Computed values

At the r²SCAN level, B33 nickel titanium (Cmcm) shows a phonon free energy at 50 K of 36 meV atom⁻¹, a phonon free energy at 100 K of 34 meV atom⁻¹, a phonon free energy at 200 K of 19 meV atom⁻¹, a phonon free energy at 298 K of -6 meV atom⁻¹, a phonon free energy at 600 K of -125 meV atom⁻¹ and a phonon free energy at 1000 K of -342 meV atom⁻¹.
According to r²SCAN, the (314) surface of MgTa3Os4 (I4/mmm) has a work function Φ of 4.1 eV.